Crystal	Space group	Method	Result
La2Au3Ge5	Ibam	r²SCAN	N_5d(EF) of La in states/(eV·La atom) 0.28; N_4f(EF) of La in states/(eV·La atom) 0.12; N_5d(EF) of Au in states/(eV·Au atom) 0.090; N_4s(EF) of Ge in states/(eV·Ge atom) 0.060; N_4p(EF) of Ge in states/(eV·Ge atom) 0.25
NbRhIn	P63/mmc	r²SCAN	N_4d(EF) of Nb in states/(eV·Nb atom) 0.74; N_4d(EF) of Rh in states/(eV·Rh atom) 0.34; N_5s(EF) of In in states/(eV·In atom) 0.005; N_5p(EF) of In in states/(eV·In atom) 0.11